## Al4 Co2 Cu1 Ni1 (No. 166)
PBEsol+DMFT results
coefficient of the T-linear term in the electronic heat capacity: 12.960 mJ/(mol K²)

## WC-type MoN (P-6m2)
PBEsol+DMFT results
coefficient of the T-linear term in the electronic heat capacity: 3.018 mJ/(mol K²)

## Hf1 Mg5 Pd6 (No. 71)
r2SCAN meta-GGA results
distance to the convex hull: 0.0 meV atom⁻¹
E_coh: 4.01 eV atom⁻¹
density of states at the Fermi energy: 0.42 per eV per atom
unenhanced Sommerfeld coefficient γ: 12.0 mJ/(mol K²)
calculated density: 7.99 g cm⁻³
spin-orbit-corrected formation energy per atom: -0.718 eV atom⁻¹

## hcp V
PBEsol+DMFT results
coefficient of the T-linear term in the electronic heat capacity: 5.494 mJ/(mol K²)
measured: V (bcc, Im-3m): Sommerfeld coefficient 9.25 mJ/(mol K²)

## Ga1 Nb1 V2 (No. 123)
r2SCAN meta-GGA results
distance to the convex hull: 30 meV atom⁻¹
E_coh: 4.91 eV atom⁻¹
density of states at the Fermi energy: 0.27 per eV per atom
unenhanced Sommerfeld coefficient γ: 2.56 mJ/(mol K²)
calculated density: 7.23 g cm⁻³

## Ir1 Mg5 (No. 12)
r2SCAN meta-GGA results
distance to the convex hull: 77 meV atom⁻¹
E_coh: 2.80 eV atom⁻¹
density of states at the Fermi energy: 0.30 per eV per atom
unenhanced Sommerfeld coefficient γ: 4.20 mJ/(mol K²)
calculated density: 4.49 g cm⁻³
spin-orbit-corrected formation energy per atom: -0.172 eV atom⁻¹

## BaRuIrAs2 (I-4m2)
r2SCAN meta-GGA results
distance to the convex hull: 0.0 meV atom⁻¹
E_coh: 5.06 eV atom⁻¹
density of states at the Fermi energy: 0.43 per eV per atom
unenhanced Sommerfeld coefficient γ: 5.00 mJ/(mol K²)
calculated density: 8.94 g cm⁻³
spin-orbit-corrected formation energy per atom: -0.806 eV atom⁻¹

## C2 Co1 Er1 (No. 38)
r2SCAN meta-GGA results
CV at 50 K: 14.4 J/(mol K)
CV at 100 K: 34.4 J/(mol K)
CV at 200 K: 59.2 J/(mol K)
CV at 298 K: 73.2 J/(mol K)
CV at 600 K: 89.6 J/(mol K)
CV at 1000 K: 95.6 J/(mol K)

## Ir1 La2 Pd1 (No. 225), (110) surface, d_slab = 7.6 Å
PBEsol+DMFT results
coefficient of the T-linear term in the electronic heat capacity: 6.836 mJ/(mol K²)

## Ba2 Pt6 Sb1 Sn1 (No. 12)
r2SCAN meta-GGA results
distance to the convex hull: 38 meV atom⁻¹
E_coh: 5.12 eV atom⁻¹
density of states at the Fermi energy: 0.39 per eV per atom
unenhanced Sommerfeld coefficient γ: 9.1 mJ/(mol K²)
calculated density: 11.63 g cm⁻³
spin-orbit-corrected formation energy per atom: -0.680 eV atom⁻¹

## B1 Ni1 Ta1 (No. 62)
PET-OMat, by thermodynamic integration results
Tm (universal MLIP): 1905 K
heat of fusion by a universal potential: 94.5 kJ/mol
volume change on melting (universal potential): 6.6 %

## Co2 Cr1 Mo1 (No. 225)
r2SCAN meta-GGA results
distance to the convex hull: 117 meV atom⁻¹
E_coh: 4.53 eV atom⁻¹
density of states at the Fermi energy: 0.70 per eV per atom
unenhanced Sommerfeld coefficient γ: 6.64 mJ/(mol K²)
calculated density: 8.74 g cm⁻³

## N1 V6 (No. 162), fixed Mn6N cell
PBEsol+DMFT results
coefficient of the T-linear term in the electronic heat capacity: 27.685 mJ/(mol K²)

## Co5 Sn4 Zr18 (No. 6)
r2SCAN meta-GGA results
distance to the convex hull: 36 meV atom⁻¹
E_coh: 5.48 eV atom⁻¹
density of states at the Fermi energy: 0.97 per eV per atom
unenhanced Sommerfeld coefficient γ: 61.6 mJ/(mol K²)
calculated density: 7.19 g cm⁻³
spin-orbit-corrected formation energy per atom: -0.333 eV atom⁻¹

## F15 Fe5 K3 (No. 55)
r2SCAN+U results
distance to the convex hull: 5 meV atom⁻¹
density of states at the Fermi energy: 0.35 per eV per atom
unenhanced Sommerfeld coefficient γ: 19.1 mJ/(mol K²)
calculated density: 3.51 g cm⁻³

## Rh4 Sn6 Zr1 (No. 121)
r2SCAN meta-GGA results
distance to the convex hull: 93 meV atom⁻¹
E_coh: 4.73 eV atom⁻¹
density of states at the Fermi energy: 0.40 per eV per atom
unenhanced Sommerfeld coefficient γ: 10.3 mJ/(mol K²)
calculated density: 8.85 g cm⁻³
spin-orbit-corrected formation energy per atom: -0.457 eV atom⁻¹

## Ga2AlPAs2 (Cm)
r2SCAN meta-GGA results
softest optical mode frequency at q = 0 (negative if unstable): 91.11 1/cm
isotropically averaged linear thermal expansion coefficient (TEC) at 300 K: 4.895 ppm/K
average Grüneisen parameter at 300 K: 0.686
molar heat capacity at constant pressure and 300 K: 134.04 J/(mol K)
S(298.15 K): 170.28 J/(mol K)

## Ag1 Al1 Au3 (No. 14)
r2SCAN meta-GGA results
distance to the convex hull: 52 meV atom⁻¹
E_coh: 3.52 eV atom⁻¹
density of states at the Fermi energy: 0.28 per eV per atom
unenhanced Sommerfeld coefficient γ: 3.30 mJ/(mol K²)
calculated density: 13.53 g cm⁻³
spin-orbit-corrected formation energy per atom: -0.181 eV atom⁻¹

## Al2 Ca1 Cu3 (No. 63)
r2SCAN meta-GGA results
distance to the convex hull: 37 meV atom⁻¹
E_coh: 3.77 eV atom⁻¹
density of states at the Fermi energy: 0.36 per eV per atom
unenhanced Sommerfeld coefficient γ: 5.04 mJ/(mol K²)
calculated density: 4.64 g cm⁻³

## Ir1 Ru1 Y1 (No. 74), (001) plane strained biaxially by -1.5%
PBEsol+DMFT results
coefficient of the T-linear term in the electronic heat capacity: 8.694 mJ/(mol K²)

## Am5 O12 Ta2 (No. 12)
r2SCAN meta-GGA results
distance to the convex hull: 44 meV atom⁻¹
E_coh: 6.45 eV atom⁻¹
density of states at the Fermi energy: 0.38 per eV per atom
unenhanced Sommerfeld coefficient γ: 17.1 mJ/(mol K²)
calculated density: 10.42 g cm⁻³
spin-orbit-corrected formation energy per atom: -3.245 eV atom⁻¹

## Ag3 In1 (No. 194)
r2SCAN meta-GGA results
distance to the convex hull: 0.0 meV atom⁻¹
E_coh: 2.81 eV atom⁻¹
density of states at the Fermi energy: 0.31 per eV per atom
unenhanced Sommerfeld coefficient γ: 2.92 mJ/(mol K²)
calculated density: 9.92 g cm⁻³

## Co4 Ni1 Pt1 (No. 25)
PBEsol+DMFT results
coefficient of the T-linear term in the electronic heat capacity: 92.22 mJ/(mol K²)

## melt-quenched amorphous As5Ge18S37Te40
r2SCAN+rVV10 results
remark: a learned potential made the glass; the alloy has partly unmixed
phonon contribution to the entropy at 300 K: 4.77 k_B per atom
zero-point energy: 31.0 meV atom⁻¹